DFT results

r2SCAN+SOC predicts that Al5Zn2Ba in Immm, orthorhombic has a cell volume V of 319.2 Å³ and a number of atoms in the cell of 16. LDA gives B19 PtMo a cell volume V of 58.58 Å³ and a number of atoms in the cell of 4. PBE+D3(BJ) gives AlB3P4 in Imm2, orthorhombic a cell volume V of 271.5 Å³ and a number of atoms in the cell of 16. r²SCAN gives Ca3P6O6N8 in P-3, trigonal a cell volume V (Z = 1) of 263.6 Å³ and a volume per atom of 11.46 Å³. SG4 predicts that Zn3HgMgS5 in R3m, rhombohedral has a cell volume V (hexagonal axes, 30 atoms) of 630.1 Å³. HSE12s gives Al4Cu2MoNb in P-4m2, tetragonal a cell volume V of 117.5 Å³, a number of formula units Z of 1 and a volume per atom of 14.68 Å³. r²SCAN gives Sc2RuSi2 in C2/m a cell volume V of 343.0 Å³ and a number of formula units Z of 4. PET-OMat-S (machine-learned potential) gives Sn3SSeTe in P3m1, trigonal a cell volume V of 171.3 Å³ and a number of atoms in the cell of 6. PET-OMat-S (machine-learned potential) gives Al3PtTi2 in R-3m, rhombohedral a cell volume V (hexagonal axes, Z = 3) of 286.0 Å³. MACE-MPA-0 (machine-learned potential) predicts that SiAs2O7 in P63/m, hexagonal has a cell volume V (Z = 2) of 271.0 Å³ and a volume per atom of 13.55 Å³. r2SCAN+rVV10 gives ZrMg3Se4 in R-3m, rhombohedral a cell volume V (hexagonal axes) of 482.9 Å³ and a number of formula units Z of 3. r²SCAN predicts that InCo8 in I4/mmm, tetragonal has a cell volume V (18 atoms) of 212.6 Å³ and a volume per atom of 11.81 Å³. HSE06 gives Al2GaInO6 in C2/c, monoclinic a cell volume V (40 atoms) of 464.0 Å³. r²SCAN gives Ni2SrGe in P63/mmc, hexagonal a cell volume V of 152.0 Å³ and a number of formula units Z of 2. r²SCAN gives V3S in P42/nbc, tetragonal a cell volume V (32 atoms) of 397.8 Å³. rVV10 gives PdNiMnSe6 in P312, trigonal (remark: not the ground state) a cell volume V (9 atoms) of 183.5 Å³.